Computed values

monoclinic AsIn₄PSb₂ (space group Pm)
functional: PET-OMat-S+D3(BJ) (machine-learned potential)
unit cell volume: 246.4 Å³
number of formula units Z: 1
volume per atom: 30.80 Å³

MnTe2 (space group Pa-3)
functional: PET-OMat-S (machine-learned potential)
unit cell volume (12 atoms): 257.5 Å³

trigonal Hg₃Mg₂S₆Zn (space group P3m1)
functional: PET-OMat-S (machine-learned potential)
unit cell volume (Z = 1): 294.0 Å³
volume per atom: 24.50 Å³

Sc2N (space group P-3m1)
functional: r2SCAN
unit cell volume (3 atoms): 48.36 Å³

orthorhombic Cr₂O₄Si (space group Fddd)
functional: B3LYP
unit cell volume (Z = 8): 654.1 Å³

monoclinic Ag₃F₇Ni₂ (space group C2/m)
functional: r2SCAN+U
unit cell volume (24 atoms): 336.5 Å³

CeCoNiAs2 (space group P4/nmm)
functional: SOGGA
unit cell volume: 154.0 Å³
number of atoms in the cell: 10

monoclinic Be₂Cl₃I (space group Cm)
functional: rVV10
unit cell volume: 308.0 Å³
number of formula units Z: 2
volume per atom: 25.67 Å³